Computed values

Within r²SCAN, orthorhombic MnAu3 (Pmmn, No. 59) is found to have a unit cell volume of 135.7 Å³ and a number of atoms in the cell of 8.

Within r2SCAN+rVV10, NaAg7Cd4Si4Te8Se8 (P1) is found to have a unit cell volume of 896.3 Å³ and a number of formula units Z of 1.

Within MACE-MPA-0 (machine-learned potential), rhombohedral Sc3AlTe6 (R-3, No. 148) is found to have a volume of the unit cell (hexagonal axes, 30 atoms) of 890.2 Å³ and a volume per atom of 29.67 Å³.

Within PET-OMAD-S (machine-learned potential), Pd2Au2Ag3 (C2/m) is found to have a conventional cell volume of 224.3 Å³ and a number of atoms in the cell of 14.

monoclinic HgCdS2 (Cm, No. 8) was studied in HSE, where its cell volume equals 411.6 Å³ and its number of formula units Z equals 4.

Within revTPSS, tetragonal NaLiBeGeSe4 (I-4, No. 82) is found to have a unit-cell volume of 371.0 Å³ and a number of formula units Z of 2.

YScInN3 (I4mm) was studied in r²SCAN, where its cell volume V equals 156.3 Å³ and its number of atoms in the cell equals 12.

Within GGA-PBEsol, orthorhombic AlTaW4 (Cmmm, No. 65) is found to have a conventional cell volume (Z = 2) of 190.6 Å³.

hexagonal MgNi2In (P6_3/mmc, No. 194) was studied in OFR2, where its volume of the unit cell (8 atoms) equals 118.5 Å³.

monoclinic Ca5Cu6O12 (P2/c, No. 13) was studied in r2SCAN+U, where its cell volume (46 atoms) equals 560.7 Å³.

Within r²SCAN, hcp Y (P6_3/mmc, No. 194) is found to have a volume of the conventional unit cell (2 atoms) of 67.02 Å³.

hexagonal HfZrN2 (P-6m2, No. 187) was studied in r²SCAN, where its unit cell volume equals 47.34 Å³ and its number of formula units Z equals 1.